DFT results

1. KCr2RuO6 [C222_1]: r2SCAN unit-cell volume (Z = 4) 577.2 Å³